Computed values

r2SCAN + SOC predicts that holes in tetragonal CdB₂H₈ in P4₂nm has a 600 K Seebeck coefficient when doped to 1e+18 carriers per cubic centimeter of 793 μV/K, a 600 K Seebeck coefficient when doped to 1e+19 carriers per cubic centimeter of 595 μV/K, a 600 K Seebeck coefficient when doped to 1e+20 carriers per cubic centimeter of 398 μV/K and a 600 K Seebeck coefficient when doped to 1e+21 carriers per cubic centimeter of 214 μV/K.
r2SCAN+rVV10 gives monoclinic HgGeSe in C2/m an interband imaginary permittivity ε″ at 3 eV of 13 and an interband imaginary permittivity ε″ at 5 eV of 9.4.
r2SCAN + SOC gives electrons in pyrite-type MgSe2 in Pa-3 a largest ratio of power factor to scattering time at 300 K of 28 ×10¹⁰ W/(m K² s), a largest ratio of power factor to scattering time at 600 K of 46 ×10¹⁰ W/(m K² s) and a largest ratio of power factor to scattering time at 900 K of 54 ×10¹⁰ W/(m K² s).
HSE06 gives cubic MgS₂ in Pa-3 a highest zone-centre vibrational wavenumber from HSE06, excluding the LO shift of 521 cm^-1, an integrated molar absorption coefficient of the strongest IR line at the HSE06 level of 464 km/mol per formula unit, a HSE06 total integrated infrared absorption intensity per unit volume of 15.68 km/mol per Å³, a HSE06 IR intensity ratio I_max/ΣI of 52 % and a wavenumber of the most intense infrared band calculated with HSE06 of 288 cm^-1.